Simulation summary

Q: What does r2SCAN + SOC give for holes in ZnBe2Se3 (Cc)?
A: The maximum S²σ/τ at room temperature is 7.4 ×10¹⁰ W/(m K² s), the maximum S²σ/τ at 600 K is 26 ×10¹⁰ W/(m K² s) and the maximum S²σ/τ at 900 K is 49 ×10¹⁰ W/(m K² s).

Q: What does r2SCAN + SOC give for electrons in La2YScS6 (P21/c)?
A: The maximum S²σ/τ at room temperature is 11 ×10¹⁰ W/(m K² s), the maximum S²σ/τ at 600 K is 20 ×10¹⁰ W/(m K² s) and the maximum S²σ/τ at 900 K is 25 ×10¹⁰ W/(m K² s).

Task: estimate the HSE06 + SOC result for n-type conduction in 1:2 ordered perovskite barium calcium tantalate.
Answer: maximum S²σ/τ at room temperature 15 ×10¹⁰ W/(m K² s), maximum S²σ/τ at 600 K 43 ×10¹⁰ W/(m K² s) and maximum S²σ/τ at 900 K 67 ×10¹⁰ W/(m K² s)

Task: estimate the HSE06 + SOC result for n-type conduction in BaSr2As4 (Fdd2).
Answer: maximum S²σ/τ at room temperature 6.5 ×10¹⁰ W/(m K² s), maximum S²σ/τ at 600 K 19 ×10¹⁰ W/(m K² s) and maximum S²σ/τ at 900 K 31 ×10¹⁰ W/(m K² s)

Q: What does r2SCAN + SOC give for positive charge carriers (holes) in C7H7MgNO6 (C2/c) (remark: The holes are so heavy that they may hop rather than move in bands, which the calculation assumes)?
A: The maximum S²σ/τ at room temperature is 7.9 ×10¹⁰ W/(m K² s), the maximum S²σ/τ at 600 K is 8.1 ×10¹⁰ W/(m K² s) and the maximum S²σ/τ at 900 K is 7.1 ×10¹⁰ W/(m K² s).

Task: estimate the r2SCAN + SOC result for electrons in MgO2 (Pa-3).
Answer: maximum S²σ/τ at room temperature 53 ×10¹⁰ W/(m K² s), maximum S²σ/τ at 600 K 67 ×10¹⁰ W/(m K² s) and maximum S²σ/τ at 900 K 71 ×10¹⁰ W/(m K² s)

Q: What does HSE06 + SOC give for holes in orthorhombic Bi2Se3 (Pnma)?
A: The maximum S²σ/τ at room temperature is 9.8 ×10¹⁰ W/(m K² s), the maximum S²σ/τ at 600 K is 21 ×10¹⁰ W/(m K² s) and the maximum S²σ/τ at 900 K is 29 ×10¹⁰ W/(m K² s).

Task: estimate the r2SCAN + SOC result for positive charge carriers (holes) in CaGaSn (P6_3/mmc) (remark: The undoped crystal's own electrons and holes change the coefficient by 10 μV/K or more up to 10²⁰ per cm³ at 300 K, up to 10²⁰ at 600 K and up to 10²¹ at 900 K, and the second set's often at heavier doping and lower temperature too. Those values, of which some even have their sign reversed, hang on the overlap, and on giving electrons and holes the same relaxation time. r2SCAN can close a real gap. HSE06 gives these bands no gap).
Answer: maximum S²σ/τ at 600 K 2.0 ×10¹⁰ W/(m K² s) and maximum S²σ/τ at 900 K 3.0 ×10¹⁰ W/(m K² s)